DFT results

crystal & space group & system & method & remark & result \\
\hline
Mn3Ru & Cmcm, no. 63 & - & DFT (r2SCAN) & - & unscreened plasma energy of free electrons 3.55 eV; least unscreened plasma energy over polarisations 3.37 eV; lowest plasmon 12.43 eV; sunlight absorbed by an opaque piece 42 %; daylight through a 10 nm film 19 %; width of hyperbolic range 0.00 eV \\
CaSc2Pd4Ga & R-3m & - & DFT (r2SCAN) & - & states at the Fermi level 0.60 per eV per atom \\
CuInGa & Pmmm, no. 47 & - & DFT (r2SCAN) & - & unscreened plasma energy of free electrons 6.71 eV; least unscreened plasma energy over polarisations 6.34 eV; lowest plasmon 13.11 eV; plasmonic quality −ε1/ε2 at 633 nm 0.48; sunlight absorbed by an opaque piece 27 %; daylight through a 10 nm film 10 % \\
a-Tb2Zr2O7 on a gallium nitride substrate & - & - & DFT (r2SCAN) & a learned potential made the glass & insulator density 6.496 g/cm³; insulator's optical permittivity 4.079 \\
CoMnTeO6 & P4_2nm, no. 102 & - & r²SCAN+U & - & gap slope with pressure 12.2 meV/GPa; calculated gap slope with log volume -2.45 eV; calculated least direct gap slope with log volume -3.72 eV; log moment slope with log volume 0.32; hydrostatic bulk modulus 202 GPa \\
Immm Ti3B4(001) on Cmce P(010) & - & - & r²SCAN+rVV10 with HSE06 band edges & this method failed a lab check: a barrier's change between two metals on one substrate & electron barrier 0.35 eV; hole barrier 0.04 eV \\
Rb3PaNp3S8 & R-3m & - & r²SCAN+rVV10 & - & electron density of states mass 0.36 m_e; effective density of conduction states at 300 K 5.3e+18 per cm³; distance to the next conduction band of its spin 0.17 eV; distance to the conduction bottom of the other spin 0.47 eV; hole mass 18 m_e; hole density of states mass 11 m_e \\
2H-TaS2 & - & - & rev-vdW-DF2 & - & net magnetic moment 0.00 μB per atom \\
Ba4Sb6O19 & I23, no. 197 & - & DFT (r2SCAN) & - & rms displacement along one axis at 298 K (Ba) 0.085 Å; rms displacement along one axis at 298 K (Sb) 0.057 Å; rms displacement along one axis at 298 K (O) 0.081 Å \\
ScGaO3 & P6_3cm, no. 185 & - & DFT (r2SCAN) & signs depend on the cell's orientation & Pockels coefficient (r33) -1.41 pm/V; Pockels coefficient (r51) 0.61 pm/V; Pockels coefficient (r13) 0.10 pm/V \\
Rb3VCl6 & C2/c, no. 15 & - & r²SCAN+U+rVV10 & - & electron density of states mass 6.3 m_e; effective density of conduction states at 300 K 4e+20 per cm³; distance to the next conduction band of its spin 0.00 eV; distance to the conduction bottom of the other spin 1.22 eV; hole mass 26 m_e; hole density of states mass 8.3 m_e \\
Mn2Al3Si2 & Cm, no. 8 & - & DFT (r2SCAN) & - & calculated band gap 0.00 eV \\
TiVIr6 & P-6m2 & - & DFT (r2SCAN) & - & lattice constant a 5.446 Å; lattice constant c 4.374 Å; density 18.51 g/cm³; mean distance to the nearest neighbour 2.691 Å; shortest distance from V to its first shell of neighbours 2.688 Å; longest distance from V to its first shell of neighbours 2.723 Å \\
LaZnSbS & R-3m & (0001) surface, ending in Zn over Sb & r²SCAN+rVV10 & - & tensile surface stress averaged over directions 0.3 N/m \\
Cu2ZrSe3 & C2/m, no. 12 & - & r²SCAN+rVV10 & - & shear modulus 26 GPa; Young's modulus 67 GPa \\
GeAs2Se4 & R-3m & holes & HSE06+SOC & - & Seebeck coefficient at 600 K (doping 1e+18 per cm³) 673 μV/K; Seebeck coefficient at 600 K (doping 1e+19 per cm³) 480 μV/K; Seebeck coefficient at 600 K (doping 1e+20 per cm³) 285 μV/K; Seebeck coefficient at 600 K (doping 1e+21 per cm³) 110 μV/K \\